DFT results

| Compound | Symmetry | System | Theory | Remark | Average electron speed at the Fermi level [10⁵ m/s] |
|---|---|---|---|---|---|
| CaLuGaSi | Amm2 | cell parameters taken from CaLaGaSi | vdW-DF | doubtful | 3.034 |
| ScZrInGa | P4mm | - | r²SCAN | doubtful | 2.704 |